Calculated properties

r²SCAN shifted to the HSE06 gap run on TlGaSiO₄ (P6₃) finished: ordinary refractive index at 589 nm = 1.85, refractive index n in the crystallographic c direction at λ = 589 nm = 1.82